Simulation summary

Crystal & Symmetry & Functional & Remark & Result \\
\hline
AgSbP$_{2}$ & I$\bar{4}$2d, No. 122 & HSE & - & calculated least direct gap 0.29 eV \\
Rb$_{2}$HgS$_{2}$ & I4/mmm, No. 139 & r2SCAN+rVV10 & - & energy of formation -0.99 eV/atom \\
CuSe$_{2}$Br & P2$_{1}$/c, No. 14 & r2SCAN+rVV10 & - & mean electron mass 1.11 m_e \\
TaMo$_{2}$ & I4/mmm, No. 139 & GGA-PBEsol & without LO-TO splitting & top optical phonon 276 cm-1 \\